We ran r²SCAN+rVV10 on α-Al(110) grown on pyrochlore La2Zr2O7(110) and found that its shortest nearest-neighbour distance across the interface is 1.81 Å and its interfacial dipole is 1.78 eV.